| Formula | Symmetry | Functional | Unit-cell volume (16 atoms) [Å³] |
|---|---|---|---|
| HfTiMn2 | Fm-3m | r2SCAN meta-GGA | 260.5 |